DFT results

crystal & space group & method & remark & result \\
\hline
Nb3Sb3O13 & Cm & r2SCAN meta-GGA & signs depend on the cell's orientation & second-harmonic coefficient (d11) 6.33 pm/V; second-harmonic coefficient (d13) 4.85 pm/V; second-harmonic coefficient (d12) 4.23 pm/V; second-harmonic coefficient (d33) -3.12 pm/V; second-harmonic coefficient (d32) -1.77 pm/V; second-harmonic coefficient (d31) 1.55 pm/V \\
lead zirconium titanium oxide Pb$_{3}$ZrTi$_{2}$O$_{9}$ & No. 8 & r2SCAN meta-GGA & signs depend on the cell's orientation & second-harmonic coefficient (d33) -12.6 pm/V; second-harmonic coefficient (d12) -11.8 pm/V; second-harmonic coefficient (d11) -11.1 pm/V; second-harmonic coefficient (d31) 8.86 pm/V; second-harmonic coefficient (d32) -8.23 pm/V; second-harmonic coefficient (d13) -1.88 pm/V \\
melilite-type Be$_{2}$GeLa$_{2}$O$_{7}$ & - & r2SCAN meta-GGA & signs depend on the cell's orientation & second-harmonic coefficient (d14) 0.44 pm/V \\
CsO$_{4}$PZn & No. 33 & r2SCAN meta-GGA & signs depend on the cell's orientation & second-harmonic coefficient (d33) -1.07 pm/V; second-harmonic coefficient (d32) 1.07 pm/V; second-harmonic coefficient (d31) 0.10 pm/V \\
ordered Mg$_{0.5}$Cd$_{0.25}$Zn$_{0.25}$Se & No. 121 & r2SCAN meta-GGA & signs depend on the cell's orientation & second-harmonic coefficient (d14) -10.7 pm/V \\
Ag$_{2}$SiTe$_{3}$ & No. 9 & r2SCAN meta-GGA & signs depend on the cell's orientation & second-harmonic coefficient (d32) 247 pm/V; second-harmonic coefficient (d12) -224 pm/V; second-harmonic coefficient (d11) 165 pm/V; second-harmonic coefficient (d31) 132 pm/V; second-harmonic coefficient (d33) -90.3 pm/V; second-harmonic coefficient (d13) -51.5 pm/V \\
silver magnesium vanadium oxide AgMgVO$_{4}$ & No. 82 & r2SCAN meta-GGA & signs depend on the cell's orientation & second-harmonic coefficient (d31) 5.85 pm/V; second-harmonic coefficient (d14) -4.12 pm/V \\
Mg2AuInS4 & I-42m & r2SCAN meta-GGA & signs depend on the cell's orientation & second-harmonic coefficient (d14) 1.14 pm/V \\
AsS$_{6}$Sb$_{3}$ & No. 36 & r2SCAN meta-GGA & signs depend on the cell's orientation & second-harmonic coefficient (d32) -32.2 pm/V; second-harmonic coefficient (d33) -29.2 pm/V; second-harmonic coefficient (d31) -28.5 pm/V \\
tungsten molybdenum sulfide W$_{2}$MoS$_{6}$ & No. 187 & r2SCAN meta-GGA & signs depend on the cell's orientation & second-harmonic coefficient (d22) -12.8 pm/V \\
yttrium aluminum nitride YAl$_{3}$N$_{4}$ & No. 8 & r2SCAN meta-GGA & signs depend on the cell's orientation & second-harmonic coefficient (d32) 11.1 pm/V; second-harmonic coefficient (d13) 3.40 pm/V; second-harmonic coefficient (d31) -3.21 pm/V; second-harmonic coefficient (d12) 1.79 pm/V; second-harmonic coefficient (d33) 0.19 pm/V; second-harmonic coefficient (d11) 0.00 pm/V \\
cubic ClKO$_{4}$ & No. 216 & r2SCAN meta-GGA & signs depend on the cell's orientation & second-harmonic coefficient (d14) -0.51 pm/V \\
B$_{24}$CMg$_{2}$ & No. 118 & r2SCAN meta-GGA & signs depend on the cell's orientation & second-harmonic coefficient (d31) 5.39 pm/V \\
Li$_{2}$SO$_{4}$·H$_{2}$O & No. 4 & r2SCAN meta-GGA & signs depend on the cell's orientation & second-harmonic coefficient (d22) -0.26 pm/V; second-harmonic coefficient (d23) 0.23 pm/V; second-harmonic coefficient (d16) 0.12 pm/V; second-harmonic coefficient (d14) -0.04 pm/V \\
ordered Ge$_{0.3125}$Si$_{0.6875}$ & No. 1 & r2SCAN meta-GGA & signs depend on the cell's orientation & second-harmonic coefficient (d33) -0.92 pm/V; second-harmonic coefficient (d13) -0.90 pm/V; second-harmonic coefficient (d22) 0.65 pm/V; second-harmonic coefficient (d16) -0.63 pm/V; second-harmonic coefficient (d23) -0.37 pm/V; second-harmonic coefficient (d12) -0.35 pm/V \\
GeN$_{2}$OSi & No. 8 & r2SCAN meta-GGA & signs depend on the cell's orientation & second-harmonic coefficient (d33) 2.57 pm/V; second-harmonic coefficient (d32) -1.58 pm/V; second-harmonic coefficient (d11) -1.56 pm/V; second-harmonic coefficient (d31) -1.39 pm/V; second-harmonic coefficient (d12) 1.25 pm/V; second-harmonic coefficient (d13) -0.75 pm/V \\
gallium sulfide GaS & No. 187 & r2SCAN meta-GGA & signs depend on the cell's orientation & second-harmonic coefficient (d22) -19.5 pm/V \\
FNa$_{5}$O$_{16}$Si$_{4}$Y$_{4}$ & No. 82 & r2SCAN meta-GGA & signs depend on the cell's orientation & second-harmonic coefficient (d31) -0.13 pm/V; second-harmonic coefficient (d14) -0.02 pm/V \\
Se$_{2}$Te & No. 4 & r2SCAN meta-GGA & signs depend on the cell's orientation & second-harmonic coefficient (d22) -372 pm/V; second-harmonic coefficient (d16) -117 pm/V; second-harmonic coefficient (d23) 97.3 pm/V; second-harmonic coefficient (d14) -60.1 pm/V \\
CaSc2TiO6 & R3 & r2SCAN meta-GGA & signs depend on the cell's orientation & second-harmonic coefficient (d11) 3.29 pm/V; second-harmonic coefficient (d31) 1.10 pm/V; second-harmonic coefficient (d22) -1.10 pm/V; second-harmonic coefficient (d33) -0.09 pm/V \\
strontium sulfide SrS$_{3}$ & No. 41 & r2SCAN meta-GGA & signs depend on the cell's orientation & second-harmonic coefficient (d31) -25.5 pm/V; second-harmonic coefficient (d33) -13.3 pm/V; second-harmonic coefficient (d32) 11.6 pm/V \\
Cu2SiO3 & Imm2 & r2SCAN meta-GGA & signs depend on the cell's orientation & second-harmonic coefficient (d31) 10.0 pm/V; second-harmonic coefficient (d32) 3.90 pm/V; second-harmonic coefficient (d33) -3.33 pm/V \\
Hf$_{2}$O$_{12}$P$_{2}$S & No. 9 & r2SCAN meta-GGA & signs depend on the cell's orientation & second-harmonic coefficient (d32) 0.43 pm/V; second-harmonic coefficient (d31) -0.40 pm/V; second-harmonic coefficient (d11) -0.24 pm/V; second-harmonic coefficient (d13) 0.18 pm/V; second-harmonic coefficient (d12) -0.09 pm/V; second-harmonic coefficient (d33) 0.00 pm/V \\
B$_{3}$Be$_{3}$F$_{4}$NaO$_{9}$Sr$_{3}$ & No. 160 & r2SCAN meta-GGA & signs depend on the cell's orientation & second-harmonic coefficient (d22) 1.18 pm/V; second-harmonic coefficient (d33) 0.45 pm/V; second-harmonic coefficient (d31) -0.02 pm/V \\